Calculated properties

r²SCAN predicts that Zn11Y3 [Immm, orthorhombic] has a phonon energy at 50% accumulation of the 77 K electrical resistivity of 11 meV. r2SCAN+rVV10 predicts that Mo6RuCo [Pm-3] has a density of states N(E) averaged over approximately EF ± 0.2 eV of 1.009 states/eV per atom, a spin polarisation near the Fermi level of -0.31 % and a highest spin magnetic moment among all atomic sites of 1.790 Bohr magnetons. r²SCAN gives CrBaS3 [Pnma, orthorhombic] a DOS at EF of 0.29 per eV per atom. r²SCAN gives In3Pd2NiY3 [P-62m, hexagonal] an absolute value of eQV_zz/h at the indium nucleus of 59.4 MHz and a highest In NQR frequency of 9.74 MHz. r2SCAN+D3(BJ) gives montroydite (HgO) [Pnma, orthorhombic] (+1.5% uniaxial strain along [100], other dimensions held) a conduction-band effective mass of 1.37 m₀. r²SCAN predicts that Ir4ZrCa2Ge3 [P-4m2, tetragonal] has an elastic stiffness constant C11 of 196 GPa, an elastic stiffness constant C12 of 114 GPa, an elastic stiffness constant C13 of 105 GPa, an elastic stiffness constant C33 of 237 GPa, an elastic stiffness constant C44 of 47.6 GPa and an elastic stiffness constant C66 of 83.2 GPa. r²SCAN predicts that Sr2NCl [R-3m] has a mean vibrational wavenumber of the Sr sublattice of 131 cm⁻¹, a mean vibrational wavenumber of the N sublattice of 322 cm⁻¹ and a mean vibrational wavenumber of the Cl sublattice of 142 cm⁻¹. r²SCAN predicts that A15 Nb3Si has a mean vibrational wavenumber of the Nb sublattice of 147 cm⁻¹ and a mean vibrational wavenumber of the Si sublattice of 256 cm⁻¹. MGGAC predicts that NiPd2WGe2 [P-4m2, tetragonal] (at 6 GPa) has a density of states N(E) averaged over approximately EF ± 0.2 eV of 0.947 states/eV per atom. r2SCAN+rVV10 gives UPa3Rb3S8 [R-3m, rhombohedral] a N(EF) including spin-orbit coupling of 0.59 per eV per atom. OFR2 predicts that In4NAsSb2 [P3m1, trigonal] has a density of states N(E) averaged over approximately EF ± 0.2 eV of 0.205 states/eV per atom. r2SCAN+rVV10 and r2SCAN predicts that MgSrBaP2 [Cmc2_1, orthorhombic] has an elastic stiffness constant C11 of 88.3 GPa, an elastic stiffness constant C12 of 15.3 GPa, an elastic stiffness constant C13 of 28.8 GPa, an elastic stiffness constant C22 of 56.9 GPa, an elastic stiffness constant C23 of 38.0 GPa and an elastic stiffness constant C33 of 79.7 GPa. r²SCAN predicts that Ti2ZrSb3 [Pmc2_1, orthorhombic] has a rigidity modulus of 47.7 GPa, a modulus of elasticity in tension of 121 GPa, a Poisson ratio of 0.27, a calculated density of 6.73 g/cm³, a bulk modulus under hydrostatic loading of 87.9 GPa and an A^U of 0.54. r²SCAN predicts that BaSi6N8 [Imm2, orthorhombic] has a mean vibrational wavenumber of the Ba sublattice of 89 cm⁻¹, a mean vibrational wavenumber of the Si sublattice of 523 cm⁻¹ and a mean vibrational wavenumber of the N sublattice of 645 cm⁻¹. HSE06 predicts that PuU2Li3S6 [C2/m, monoclinic] has a calculated energy gap of 0.13 eV. r2SCAN+rVV10 predicts that a HgCu2SiTe2Se2(001) slab [C2, monoclinic] (top layer a half layer of Hg, then Te) has an average surface energy of 0.49 J m-2 and an isotropic part of the mean tensile surface stress of 0.3 N/m. r²SCAN gives the (100) surface of MnFeB2 [P21/m] (ending in FeB over MnB) a direction-averaged surface stress (tensile positive) of 2.1 N/m. r²SCAN gives Y2O6S [I-42m, tetragonal] a conduction-band effective mass of 1.10 m₀. r²SCAN gives Ga4Pt2MgSc [Amm2, orthorhombic] a plasma energy of 4.85 eV, an RMS Fermi velocity of 6.82 ×10⁵ m/s, a figure of merit ρ0λ of 15.1 ×10⁻¹⁶ Ω m², a min. plasma freq. of 4.39 eV, a highest plasma frequency ωp in any direction of 5.61 eV and a ρ0λ along the best axis of 11.3 ×10⁻¹⁶ Ω m². r²SCAN gives PdSc6Se3S2 [C2/m] a lightness (L*) of 68, a colour parameter a* of 8, a b* of 21 and a C* (CIELAB color) of 22. r2SCAN+rVV10 predicts that a film of SrSn2As2(0001) on CaAg(001) has a work of separation per unit area of 1.05 J m-2, a shortest nearest-neighbour distance across the interface of 2.73 Å and a contact potential Vc of 0.67 eV. r2SCAN+rVV10 predicts that non-crystalline Zn0.4In0.28Hf0.18Ge0.14Ox (remark: a learned potential made the glass) has a clamped-ion relative permittivity of 4.07 and an εs of 15.2. r2SCAN+rVV10 with HSE06 band edges predicts that WTeSe on PtSTe has a conduction band offset of WTeSe with respect to PtSTe of -0.108 eV. r²SCAN predicts that Zr14HfSc [Amm2, orthorhombic] has a principal EFG component Vzz at the Sc site of -1.04 ×10²¹ V/m², an EFG asymmetry (Sc) of 0.16, an absolute value of eQV_zz/h at the scandium nucleus of 5.54 MHz, a highest Sc NQR frequency of 1.18 MHz, a principal EFG component Vzz at the Hf site of 5.56 ×10²¹ V/m² and an EFG asymmetry (Hf) of 0.09. r²SCAN predicts that NaCeBe2H8 [R-3] has an atomic volume of 9.8 Å³ per atom. r²SCAN predicts that Ta3FeRu4 [Pmmm] has a principal EFG component Vzz at the Fe site of 5.92 ×10²¹ V/m² and an EFG asymmetry (Fe) of 0.74. r²SCAN predicts that TiRhPt3 [C2/m] has an atomic volume of 14.9 Å³ per atom. r2SCAN+rVV10 predicts that Tl3AsS4 fangite (at 300 K) has a phononic part of the thermal conductivity for heat flow along the crystallographic a axis of 0.35 W/(m·K), a b-axis lattice thermal conductivity of 0.30 W/(m·K) and a LTC along the c-axis of 0.29 W/(m·K). r²SCAN gives Ag3AmS3 [R-3] a calculated energy gap of 0.00 eV. r2SCAN+rVV10 predicts that a Bi2Cs4O5(110) slab [Cmcm, orthorhombic] has an E_surf of 0.27 J m-2. r2SCAN+rVV10 gives a SbS(0001) slab [P-3m1, trigonal] an E_surf of 0.15 J m-2. r2SCAN+rVV10 with HSE06 band edges gives an oxygen substitutional on arsenic in SnCd2SiAs4 [I-4, tetragonal] (remark: further charges may be stable) a ZPL position for electron capture by a center of charge 0 of 0.55 eV, a relaxation energy for electron capture in charge state 0 of 0.63 eV, a mean phonon energy Eph for capture of an electron by the 0 charge state of 25 meV and a classical barrier for electron capture by multiphonon emission at a center of charge 0 of 0.00 eV.